First-principles data

Within r²SCAN, As4S (Pmma, #51) is found to have a magnetic moment of 0.00 μB per formula unit.

Nb4Mo2Co7 (R3m, #160) was studied in r²SCAN (remark: another spin order may be lower), where its magnetic moment equals 8.54 μB per formula unit.